DFT results

Task: estimate the r2SCAN+U result for BaCo2O4 in Cmce.
Answer: cell volume (28 atoms) 439.0 Å³

Q: What does DFT (PBEsol) give for Li2PtO2 in Immm?
A: The cell volume is 103.7 Å³ and the number of atoms in the cell is 10.

Task: estimate the r2SCAN meta-GGA result for FeCo2Pd6 in C2/m.
Answer: cell volume V 251.1 Å³, number of formula units Z 2 and volume per atom 13.95 Å³

Task: estimate the vdW-DF-C09 result for CuO2F in C2221.
Answer: unit-cell volume 161.1 Å³ and number of atoms in the cell 16

Q: What does r2SCAN meta-GGA give for Mg2Pt9Ru in P4/mmm?
A: The unit cell volume (Z = 1) is 180.7 Å³.

Q: What does r2SCAN meta-GGA give for Li2AuSc2O4Cl in R-3m?
A: The cell volume V (hexagonal axes) is 376.2 Å³ and the number of atoms in the cell is 30.

Task: estimate the r2SCAN meta-GGA result for Pd2CuAu3In3 in P-62m.
Answer: cell volume V (9 atoms) 156.8 Å³

Task: estimate the r2SCAN+rVV10 result for ZnSiSe2 in Pnma.
Answer: cell volume (16 atoms) 373.6 Å³